Computed values

Formula  Space group  Theory  ε<sub>∞</sub> (scissor-corrected to the HSE06 gap)  Total (electronic + ionic) dielectric constant with the gap shifted to that of HSE06
zinc-blende InP  F-43m  PBEsol, with the gap widened to HSE06's  9.2  11.9